We ran DFT-LDA on AlB2-type calcium disilicide and found that its cell volume V (3 atoms) is 58.14 Å³.
When Al₈Te₃Se₃S₂ (space group Pm) is calculated with PET-OMAD-S+D3(BJ) (machine-learned potential), the cell volume V is 393.7 Å³, the number of formula units Z is 1 and the volume per atom is 24.60 Å³.
We ran r2SCAN+rVV10 on Rb₂YGaCl₆ (space group R3̄) and found that its cell volume V (hexagonal axes, Z = 3) is 927.0 Å³.
We ran r2SCAN meta-GGA on LiPt₂Zn (space group P4/mmm) and found that its cell volume V (Z = 1) is 53.20 Å³ and its volume per atom is 13.30 Å³.
When Hf3VN (space group Cmcm) is calculated with DFT (PBEsol), the cell volume V is 321.4 Å³ and the number of atoms in the cell is 20.
When NdS (space group Fm-3m) is calculated with CHGNet 0.3.0 (machine-learned potential), the cell volume V (8 atoms) is 190.3 Å³ and the volume per atom is 23.79 Å³.
When Mn₃Ni₁₄Be₈Si₃ (space group P4/mmm) is calculated with r2SCAN meta-GGA, the cell volume V is 275.8 Å³ and the number of atoms in the cell is 28.
When CaCdAsI (space group Pmm2) is calculated with WC, the cell volume V (4 atoms) is 145.2 Å³.
When Li₄Si₂Se₅S (space group Cm) is calculated with PET-OMAD-S (machine-learned potential), the cell volume V (24 atoms) is 527.7 Å³.
We ran revPBE on SbGa2P2As (space group Imm2) and found that its cell volume V is 313.9 Å³, its number of formula units Z is 2 and its volume per atom is 26.16 Å³.
We ran r2SCAN+rVV10 on Hg6CdAs4Br6 (space group Pa-3) and found that its cell volume V (Z = 4) is 1908 Å³.
When Ag₅Cu₂Au (space group Pmm2) is calculated with MACE-MPA-0 (machine-learned potential), the cell volume V is 132.2 Å³ and the number of atoms in the cell is 8.
When zirconium diselenide (space group Pca2₁) is calculated with GFN1-xTB (tight binding), the cell volume V (Z = 4) is 275.0 Å³.
We ran DFT (PBEsol) on HfTaSiO₆ (space group Imm2) and found that its cell volume V is 173.1 Å³, its number of atoms in the cell is 18 and its volume per atom is 9.617 Å³.
We ran r2SCAN meta-GGA on B₄PSb₃ (space group R3m) and found that its cell volume V (hexagonal axes, 24 atoms) is 395.3 Å³.
We ran r2SCAN meta-GGA on chalcopyrite AgInSe2 (space group I-42d) and found that its cell volume V is 449.1 Å³ and its number of formula units Z is 4.